{"formula": "hexagonal GaPtMn", "sg": "P-6m2", "xc": "DFT (r2SCAN)", "field gradient Vzz (Ga) [×10²¹ V/m²]": 14.4, "field gradient's asymmetry (Ga)": 0.00, "quadrupole coupling size (Ga) [MHz]": 59.5, "highest NQR line (Ga) [MHz]": 29.8}
{"formula": "Mg3Pt12Sn", "sg": "P4/mmm", "xc": "DFT (r2SCAN)", "field gradient Vzz (Sn) [×10²¹ V/m²]": 2.37, "field gradient's asymmetry (Sn)": 0.00}
{"formula": "double perovskite MoCoBa2O6", "xc": "r2SCAN+U", "field gradient Vzz (O) [×10²¹ V/m²]": 2.97, "field gradient's asymmetry (O)": 0.09, "quadrupole coupling size (O) [MHz]": 1.84, "highest NQR line (O) [MHz]": 0.550}
{"formula": "CoNi2Cu", "sg": "Pmmm", "xc": "DFT (r2SCAN)", "field gradient Vzz (Co) [×10²¹ V/m²]": 1.73, "field gradient's asymmetry (Co)": 0.42, "quadrupole coupling size (Co) [MHz]": 17.6, "highest NQR line (Co) [MHz]": 3.70, "field gradient Vzz (Ni) [×10²¹ V/m²]": -1.33, "field gradient's asymmetry (Ni)": 0.60}
{"formula": "monoclinic YLiRbI5", "sg": "C2/c", "xc": "r2SCAN+rVV10", "field gradient Vzz (Rb) [×10²¹ V/m²]": 3.55, "field gradient's asymmetry (Rb)": 0.70, "quadrupole coupling size (Rb) [MHz]": 11.5, "highest NQR line (Rb) [MHz]": 6.18, "field gradient Vzz (Li) [×10²¹ V/m²]": -0.022, "field gradient's asymmetry (Li)": 0.65}
{"formula": "tetragonal Ir4Ni5Si4", "sg": "I4/m", "xc": "DFT (r2SCAN)", "field gradient Vzz (Si) [×10²¹ V/m²]": 2.79, "field gradient's asymmetry (Si)": 0.10}
{"formula": "tetragonal CuZr3", "sg": "P4/mmm", "xc": "DFT (r2SCAN)", "field gradient Vzz (Cu) [×10²¹ V/m²]": -2.83, "field gradient's asymmetry (Cu)": 0.00, "quadrupole coupling size (Cu) [MHz]": 15.0, "highest NQR line (Cu) [MHz]": 7.52}
{"formula": "triclinic Sn2FeF6", "sg": "P-1", "xc": "r2SCAN+U+rVV10", "field gradient Vzz (Fe) [×10²¹ V/m²]": 12.3, "field gradient's asymmetry (Fe)": 0.76, "field gradient Vzz (Sn) [×10²¹ V/m²]": -13.3, "field gradient's asymmetry (Sn)": 0.07}
{"formula": "CoPdCl4", "sg": "C2/c", "xc": "r2SCAN+U+rVV10", "field gradient Vzz (Co) [×10²¹ V/m²]": 8.42, "field gradient's asymmetry (Co)": 0.35, "quadrupole coupling size (Co) [MHz]": 85.5, "highest NQR line (Co) [MHz]": 18.1}
{"formula": "Zr2AuAl", "sg": "P4/mmm", "xc": "DFT (r2SCAN)", "field gradient Vzz (Zr) [×10²¹ V/m²]": 1.69, "field gradient's asymmetry (Zr)": 0.00, "quadrupole coupling size (Zr) [MHz]": 7.17, "highest NQR line (Zr) [MHz]": 2.15, "field gradient Vzz (Al) [×10²¹ V/m²]": -2.71, "field gradient's asymmetry (Al)": 0.00}
{"formula": "tetragonal InPtCa2", "sg": "P4/mmm", "xc": "DFT (r2SCAN)", "field gradient Vzz (Ca) [×10²¹ V/m²]": 0.40, "field gradient's asymmetry (Ca)": 0.00, "quadrupole coupling size (Ca) [MHz]": 0.391, "highest NQR line (Ca) [MHz]": 0.084, "field gradient Vzz (In) [×10²¹ V/m²]": -4.67, "field gradient's asymmetry (In)": 0.00}
{"formula": "ScZnGaAl", "sg": "Pmmm", "xc": "DFT (r2SCAN)", "field gradient Vzz (Sc) [×10²¹ V/m²]": -0.19, "field gradient's asymmetry (Sc)": 0.59, "quadrupole coupling size (Sc) [MHz]": 1.03, "highest NQR line (Sc) [MHz]": 0.213, "field gradient Vzz (Zn) [×10²¹ V/m²]": 2.52, "field gradient's asymmetry (Zn)": 0.86}
{"formula": "NiRuTeO6", "sg": "P-31c", "xc": "r2SCAN+U", "field gradient Vzz (Ni) [×10²¹ V/m²]": -0.48, "field gradient's asymmetry (Ni)": 0.00, "quadrupole coupling size (Ni) [MHz]": 1.89, "highest NQR line (Ni) [MHz]": 0.943, "field gradient Vzz (Ru) [×10²¹ V/m²]": 3.24, "field gradient's asymmetry (Ru)": 0.00}
{"formula": "tetragonal PtLaCaSr2", "sg": "P4/mmm", "xc": "DFT (r2SCAN)", "field gradient Vzz (Sr) [×10²¹ V/m²]": -9.08, "field gradient's asymmetry (Sr)": 0.07, "quadrupole coupling size (Sr) [MHz]": 66.9, "highest NQR line (Sr) [MHz]": 11.2, "field gradient Vzz (Ca) [×10²¹ V/m²]": 0.92, "field gradient's asymmetry (Ca)": 0.00}
{"formula": "NiPtZn2", "sg": "P4/mmm", "xc": "DFT (r2SCAN)", "field gradient Vzz (Ni) [×10²¹ V/m²]": 3.04, "field gradient's asymmetry (Ni)": 0.00, "quadrupole coupling size (Ni) [MHz]": 11.9, "highest NQR line (Ni) [MHz]": 5.96, "field gradient Vzz (Zn) [×10²¹ V/m²]": 3.01, "field gradient's asymmetry (Zn)": 0.63}
{"formula": "rhombohedral CaPbB2O6", "sg": "R-3", "xc": "DFT (r2SCAN)", "field gradient Vzz (Ca) [×10²¹ V/m²]": -2.36, "field gradient's asymmetry (Ca)": 0.00, "quadrupole coupling size (Ca) [MHz]": 2.33, "highest NQR line (Ca) [MHz]": 0.499, "field gradient Vzz (Pb) [×10²¹ V/m²]": -2.53, "field gradient's asymmetry (Pb)": 0.00}
{"formula": "ThAl4C4", "sg": "I4/m", "xc": "DFT (r2SCAN)", "field gradient Vzz (Th) [×10²¹ V/m²]": 8.05, "field gradient's asymmetry (Th)": 0.00, "quadrupole coupling size (Th) [MHz]": 605, "highest NQR line (Th) [MHz]": 182, "field gradient Vzz (Al) [×10²¹ V/m²]": 3.09, "field gradient's asymmetry (Al)": 0.51}
{"formula": "Sc2GaB2", "sg": "Cmmm", "xc": "DFT (r2SCAN)", "field gradient Vzz (Sc) [×10²¹ V/m²]": -1.34, "field gradient's asymmetry (Sc)": 0.11, "quadrupole coupling size (Sc) [MHz]": 7.15, "highest NQR line (Sc) [MHz]": 1.53, "field gradient Vzz (Ga) [×10²¹ V/m²]": -2.45, "field gradient's asymmetry (Ga)": 0.22}
{"formula": "BaCuSi2O6", "sg": "I41/acd", "xc": "r2SCAN+U", "field gradient Vzz (Ba) [×10²¹ V/m²]": -7.76, "field gradient's asymmetry (Ba)": 0.38, "quadrupole coupling size (Ba) [MHz]": 44.3, "highest NQR line (Ba) [MHz]": 22.6, "field gradient Vzz (Cu) [×10²¹ V/m²]": -5.62, "field gradient's asymmetry (Cu)": 0.12}
{"formula": "Ca3N2", "sg": "Pbcn", "xc": "DFT (r2SCAN)", "field gradient Vzz (N) [×10²¹ V/m²]": 1.75, "field gradient's asymmetry (N)": 0.18, "quadrupole coupling size (N) [MHz]": 0.865, "highest NQR line (N) [MHz]": 0.687}
{"formula": "monoclinic LuRb3P2S8", "sg": "P2_1", "xc": "r2SCAN+rVV10", "field gradient Vzz (Lu) [×10²¹ V/m²]": -12.5, "field gradient's asymmetry (Lu)": 0.39, "quadrupole coupling size (Lu) [MHz]": 1057, "highest NQR line (Lu) [MHz]": 223}
{"formula": "monoclinic Np2YRb3S6", "sg": "C2/m", "xc": "r2SCAN+rVV10", "field gradient Vzz (Y) [×10²¹ V/m²]": 2.06, "field gradient's asymmetry (Y)": 0.02}
{"formula": "triclinic C32H26Mn2N4O10", "sg": "P-1", "xc": "r2SCAN+rVV10", "field gradient Vzz (Mn) [×10²¹ V/m²]": 4.03, "field gradient's asymmetry (Mn)": 0.52, "quadrupole coupling size (Mn) [MHz]": 32.1, "highest NQR line (Mn) [MHz]": 9.20}
{"formula": "MnAu5Zn6", "sg": "Immm", "xc": "DFT (r2SCAN)", "field gradient Vzz (Mn) [×10²¹ V/m²]": 2.76, "field gradient's asymmetry (Mn)": 0.73, "quadrupole coupling size (Mn) [MHz]": 22.0, "highest NQR line (Mn) [MHz]": 6.09}